Calculations on GaZn2SbSO5 (P1) with MACE-MPA-0+D3(BJ) (machine-learned potential) yield a unit-cell volume of 122.9 Å³ and a number of atoms in the cell of 10.
Calculations on half-Heusler BiRhZr with r2SCAN+rVV10 yield a unit-cell volume (12 atoms) of 260.2 Å³ and a volume per atom of 21.68 Å³.